MgZnHg₂SeTe₃ (Pmm2, orthorhombic) | HSE06 hybrid DFT | volume of the unit cell 253.2 Å³ | number of formula units Z 1
silver bismuth telluride (AgBiTe₂) (R3̄m, rhombohedral) | optB86b-vdW | volume of the unit cell (hexagonal axes) 349.7 Å³ | number of formula units Z 3
Fe₄GeO₈ (C2/m, monoclinic) | r2SCAN+U | volume of the unit cell (26 atoms) 296.4 Å³
NaHgInBr₆ (P312, trigonal) | r2SCAN meta-GGA | volume of the unit cell (Z = 1) 280.0 Å³ | volume per atom 31.11 Å³